Task: estimate the r2SCAN+rVV10 result for Pb4CdTe5 (I4).
Answer: total spin moment per formula unit 0.00 μB

Task: estimate the r2SCAN+rVV10 result for C9H20ClO3PV (P-1).
Answer: total spin moment per formula unit 1.00 μB

Task: estimate the r2SCAN meta-GGA result for CuCr4GeS8 (F-43m).
Answer: total spin moment per formula unit 11.18 μB

Task: estimate the r2SCAN meta-GGA result for Ca1 Ge4 Mn3 O12 (Im-3) (remark: other calculations of this phase find no net moment).
Answer: total spin moment per formula unit 5.0 μB

Q: What does HSEsol give for SnTe (Pnma)?
A: The total spin moment per formula unit is 0.00 μB.

Task: estimate the TM result for Co1 Fe1 Si1 Ti1 (I-4m2) (remark: another spin order may be lower).
Answer: total spin moment per formula unit 1.0 μB

Q: What does HSE03 give for N5 Ti3 V1 Zr1 (I4mm) (remark: another spin order may be lower)?
A: The total spin moment per formula unit is 1.49 μB.

Q: What does r2SCAN meta-GGA give for Li2 Pt1 Sb1 (F-43m)?
A: The total spin moment per formula unit is 0.00 μB.

Q: What does r2SCAN meta-GGA give for C2 Ce1 Nb1 (Pnma)?
A: The total spin moment per formula unit is 0.00 μB.

Q: What does r2SCAN meta-GGA give for Au4 Fe1 Sc1 (P4/mmm) (remark: doubtful: the run may have ended in a false, metastable or unconverged electronic or spin state; another spin order may be lower)?
A: The total spin moment per formula unit is 3.44 μB.

Q: What does r2SCAN+rVV10 give for Fe1 La2 Te4 (Fd-3m)?
A: The total spin moment per formula unit is 4.00 μB.

Task: estimate the r2SCAN meta-GGA result for Re1 Sb1 W1 (F-43m).
Answer: total spin moment per formula unit 0.00 μB

Q: What does r2SCAN+U give for Ba1 Cl1 Co1 O2 (Cmcm)?
A: The total spin moment per formula unit is 0.00 μB.

Task: estimate the BEEF-vdW result for Fe8 Mg1 Ta3 (R3m) (remark: another spin order may be lower).
Answer: total spin moment per formula unit 12.83 μB

Task: estimate the r2SCAN meta-GGA result for Hf1 In2 Mn1 S6 Ti1 (C2) (remark: another spin order may be lower).
Answer: total spin moment per formula unit 5.00 μB

Task: estimate the r2SCAN meta-GGA result for As2 Cu1 Ho1 (P4/nmm) (remark: 4f moments left out).
Answer: total spin moment per formula unit 0.00 μB

Q: What does r2SCAN meta-GGA give for Ca19CrS20 (Aem2) (remark: the magnetic order is undecided)?
A: The total spin moment per formula unit is 4.0 μB.

Task: estimate the r2SCAN meta-GGA result for Be1 Co2 Si1 Sr1 (I4mm).
Answer: total spin moment per formula unit 0.00 μB

Q: What does r2SCAN meta-GGA give for Ge1 Mg1 Se3 (C2/m)?
A: The total spin moment per formula unit is 0.00 μB.

Q: What does DFT (PBEsol) give for Ag2 Mg1 Pd1 (P4/mmm)?
A: The total spin moment per formula unit is 0.00 μB.

Q: What does r2SCAN meta-GGA give for Ge6 Hf1 Nb4 Sb5 Ta1 Te1 (P4mm)?
A: The total spin moment per formula unit is 0.00 μB.

Q: What does HSE06 hybrid DFT give for Magnéli phase V5O9 (P-1) (remark: the magnetic order is undecided)?
A: The total spin moment per formula unit is 7.0 μB.

Task: estimate the r2SCAN+U result for K1 O6 Os1 Sr1 Ti1 (P4mm).
Answer: total spin moment per formula unit 0.00 μB

Q: What does r2SCAN+U give for Cs2BaV3F12 (C2/m)?
A: The total spin moment per formula unit is 7.00 μB.